r2SCAN+rVV10 predicts that C₄H₅DyN₂O₇S (space group No. 14) has a hydrostatic bulk modulus of 41.4 GPa.

r2SCAN predicts that Y₇Au₂S₂ (space group No. 44) has a hydrostatic bulk modulus of 66.3 GPa.

r2SCAN gives Sc₃CSe (space group No. 63) a hydrostatic bulk modulus of 95.8 GPa.

r2SCAN gives BaBiMgF₇ (space group No. 14) a hydrostatic bulk modulus of 44.8 GPa.

r2SCAN gives MgPd₂PtO₆ (space group No. 65) a hydrostatic bulk modulus of 194 GPa.

r2SCAN gives MgZr₅In₄ (space group No. 123) a hydrostatic bulk modulus of 90.2 GPa.

r2SCAN gives YTa₃O₉ (space group No. 1) a hydrostatic bulk modulus of 163 GPa.

r2SCAN gives monoclinic bismuth titanate a hydrostatic bulk modulus of 83.1 GPa.